Simulation summary

Formula	Symmetry	Method	Remark	Result
LiCrCl4	Imma	r2SCAN+U	-	conventional cell volume 517.9 Å³; number of formula units Z 4
CuSi	Immm, no. 71	AM05	-	conventional cell volume (Z = 4) 109.3 Å³
Fe5CoGa2	P-4m2, no. 115	revTPSS	-	conventional cell volume (8 atoms) 90.88 Å³
calcium telluride (CaTe)	P63/mmc, no. 194	PET-OMat-S+D3(BJ) (machine-learned potential)	-	conventional cell volume 126.2 Å³; number of formula units Z 2; volume per atom 31.54 Å³
ZnMoS4	P2/c, no. 13	DFT-r2SCAN	-	conventional cell volume 256.0 Å³; number of formula units Z 2
CaSn2Se3	Immm, no. 71	DFT-PBEsol	-	conventional cell volume (12 atoms) 316.1 Å³
silver trifluoride (AgF3)	R-3c, no. 167	DFT-PBE	-	conventional cell volume (hexagonal axes, 24 atoms) 405.1 Å³; volume per atom 16.88 Å³
AgTl2AlF6	Fm-3m	DFT-PBEsol	-	conventional cell volume 604.0 Å³; number of atoms in the cell 40
iridium dioxide (IrO2)	P42/mnm, no. 136	r2SCAN+D3(BJ)	-	conventional cell volume (Z = 2) 63.28 Å³
MnNiAlSi	F-43m, no. 216	DFT-PBE	-	conventional cell volume 183.0 Å³; number of atoms in the cell 16
CoNi2Ge2	Pmma, no. 51	DFT-r2SCAN	-	conventional cell volume (Z = 2) 123.3 Å³
Au2ICl3	P3112	DFT-r2SCAN	-	conventional cell volume 615.2 Å³; number of atoms in the cell 18; volume per atom 34.18 Å³
Ta2ReN	R-3m, no. 166	DFT-r2SCAN	-	conventional cell volume (hexagonal axes, 12 atoms) 165.2 Å³
In8Bi2AsP3	Pm, no. 6	DFT-PBEsol	-	conventional cell volume 343.3 Å³; number of formula units Z 1; volume per atom 24.52 Å³
Ag15AuGa8B8O32	I-4, no. 82	r2SCANh	-	conventional cell volume 1432 Å³; number of atoms in the cell 128
potassium diselenide (K2Se2)	P-62m, no. 189	r2SCAN+rVV10	-	conventional cell volume (Z = 3) 405.1 Å³; volume per atom 33.76 Å³
La3Y2Bi3	P63/mcm, no. 193	r2SCAN+rVV10	-	conventional cell volume (Z = 2) 513.4 Å³
NaPdCrF6	P42nm, no. 102	r2SCAN+U	-	conventional cell volume 230.9 Å³; number of atoms in the cell 18
Fe2GeC4	Fd-3m, no. 227	DFT-PBEsol	-	conventional cell volume 542.0 Å³; number of formula units Z 8; volume per atom 9.678 Å³
TaNb3Co8	R3m	DFT-PBE	-	conventional cell volume (hexagonal axes, 36 atoms) 455.1 Å³; volume per atom 12.64 Å³
Fe6CoMn2Ni3	P4mm, no. 99	DFT-PBEsol	doubtful	conventional cell volume 127.1 Å³; number of formula units Z 1; volume per atom 10.59 Å³
monoclinic nickel diphosphide	-	DFT-r2SCAN	-	conventional cell volume (12 atoms) 176.3 Å³
Cu4AuSn	C2, no. 5	DFT-PBEsol	-	conventional cell volume (Z = 2) 167.9 Å³
Sr2ScTaO6	P4/mmm	PET-MAD-S 1.6 (machine-learned potential)	-	conventional cell volume 132.7 Å³; number of formula units Z 1
BaPbZrNbO6	P4/nmm, no. 129	MACE-MPA-0 (machine-learned potential)	-	conventional cell volume 292.8 Å³; number of formula units Z 2; volume per atom 14.64 Å³
HfSnO4	P-4m2, no. 115	DFT-PBE	-	conventional cell volume 69.82 Å³; number of formula units Z 1
Ni6SiAs	P4/mmm, no. 123	DFT-r2SCAN	-	conventional cell volume (Z = 1) 86.32 Å³
Ti3C2Ta	P63/mmc, no. 194	HISS	-	conventional cell volume (12 atoms) 153.1 Å³
Ga4AlP5	Imm2, no. 44	DFT-PBE	-	conventional cell volume 417.1 Å³; number of formula units Z 2; volume per atom 20.85 Å³
ZrAuF6	Fm-3m, no. 225	SOGGA	-	conventional cell volume 608.8 Å³; number of atoms in the cell 32; volume per atom 19.03 Å³
Sr2GeP4	P-4c2, no. 116	DFT-r2SCAN	-	conventional cell volume (14 atoms) 364.3 Å³
La4ScIn3	I4/mmm, no. 139	DFT-r2SCAN	-	conventional cell volume 486.7 Å³; number of atoms in the cell 16